formula; symmetry; theory; powder-averaged static SHG coefficient [pm/V]; largest static nonlinear optical coefficient d for parallel polarisations [pm/V]
AsO₆TaTe; P2₁; r2SCAN, static, by perturbation theory; 3.93; 6.62